Computed values

| compound | symmetry | case | functional | remark | result |
|---|---|---|---|---|---|
| NaAgNpSe$_3$ | Cmcm, orthorhombic | - | r2SCAN+rVV10 | - | mean electron effective mass 3.10 m_e |
| RbTl$_2$BiBr$_6$ | R3, rhombohedral | - | r2SCAN+rVV10 | - | field gradient Vzz (Rb) 3.27 ×10²¹ V/m²; field gradient's asymmetry (Rb) 0.00; quadrupole coupling size (Rb) 10.6 MHz; highest NQR line (Rb) 5.28 MHz; field gradient Vzz (Bi) -0.081 ×10²¹ V/m²; field gradient's asymmetry (Bi) 0.00 |
| RbKBe2Cl6 | C2/c | - | r2SCAN+rVV10 | - | energy above hull 63 meV/atom; cohesive energy 3.68 eV/atom; density 2.08 g/cm³ |
| Ti3AlN | P4/mbm | on the lattice of Ti3GaN | LDA | - | density of states within about 0.4 eV of the Fermi level 0.817 states/eV per atom |
| LiScTe$_2$ | P$\bar{3}$m1, trigonal | - | AM05 | - | calculated band gap 0.38 eV |
| Ca$_2$AgSi | Fm$\bar{3}$m, cubic | - | r2SCAN | - | nearest neighbours (Ca–Ag) 3.13 Å; nearest neighbours (Ca–Si) 3.13 Å |
| KUH$_2$Br$_8$ | P$\bar{1}$, triclinic | - | r2SCAN+rVV10 | - | quadrupole coupling size (H) 0.115 MHz; highest NQR line (H) 0.086 MHz |
| ScPtAl2 | Cmcm | - | r2SCAN | - | volume 17.3 Å³/atom |
| GeSb$_4$Se$_4$ | P$\bar{3}$m1, trigonal | - | r2SCAN+rVV10 | - | interband ε2 (0.5 eV) 15; interband ε2 (0.75 eV) 16; interband ε2 (1 eV) 18; interband ε2 (1.25 eV) 18; interband ε2 (1.5 eV) 23; interband ε2 (2 eV) 40 |
| Ca$_2$Pt$_2$Ga | C2/c, monoclinic | (1 1 0)-oriented surface, top layer Ca, then Pt | r2SCAN | - | surface energy 1.05 J/m2 |
| crystalline V$_3$Ti on an a-ZrO$_2$ substrate, interfacial oxygen 2 nm⁻² | - | - | r2SCAN | a learned potential made the glass | work function of the parted electrode 4.438 eV; unrelaxed work of separation 4.057 J/m² |
| InTaO$_4$ | C2/m, monoclinic | ε = +1.5% along [010], all other strain components zero | r2SCAN | - | lowest optical phonon at the zone centre (negative if imaginary) 60.23 cm⁻¹; mean electronic relative permittivity 3.933; long-wavelength refractive index (mean over directions) 1.983 |
| MgAu$_8$Al$_2$ | P$\bar{1}$, triclinic | silicon atom occupying an aluminum lattice site (SiAl), 1 of 6 replaced | HSE06 | - | density of states within about 0.4 eV of the Fermi level 0.203 states/eV per atom |
| LiTaO$_3$ | Pnma, orthorhombic | - | r2SCAN | - | percent change of axes for 1 percent of volume (a) 0.07; percent change of axes for 1 percent of volume (b) 0.88; percent change of axes for 1 percent of volume (c) 0.06 |
| SrPd$_2$SnP | P4/nmm, tetragonal | - | r2SCAN | - | absorption of a small sphere in water (400 to 700 nm) 33 μm²/μm³; absorption of a small sphere in water (700 to 1350 nm) 6.2 μm²/μm³ |
| BaCa$_2$PdO$_5$ | Immm, orthorhombic | free carriers (electrons) | HSE06+SOC | - | highest power factor over relaxation time (300 K) 28 ×10¹⁰ W/(m K² s); highest power factor over relaxation time (600 K) 61 ×10¹⁰ W/(m K² s); highest power factor over relaxation time (900 K) 86 ×10¹⁰ W/(m K² s) |